First-principles data

When ZrMgCs$_{2}$O$_{4}$ [I$\bar{4}$, no. 82] is calculated with r²SCAN, the magnetic moment per formula unit is 0.00 μB.
When LiF [R-3m] is calculated with r²SCAN, the magnetic moment per formula unit is 0.00 μB.
We ran r2SCAN+rVV10 on GaZn$_{2}$O$_{2}$N [Cmc2$_{1}$, no. 36] and found that its magnetic moment per formula unit is 0.00 μB.
When Al$_{2}$Ni$_{5}$U [I4/mmm, no. 139] is calculated with PBEsol+SOC (remark: another spin order may be lower), the magnetic moment per formula unit is 0.87 μB.
When Cu16CdGa15Se16S15At [P1] is calculated with GGA-PBEsol, the magnetic moment per formula unit is 0.00 μB.
We ran r²SCAN on AlZn$_{3}$Ti$_{4}$ [Pmmm, no. 47] and found that its magnetic moment per formula unit is 0.00 μB.
We ran GGA-PBEsol on NiAg [R-3m] (remark: doubtful) and found that its magnetic moment per formula unit is 0.19 μB.
When BaTi6O12 [I4/m] is calculated with HSE (remark: the magnetic order is undecided), the magnetic moment per formula unit is 2.00 μB.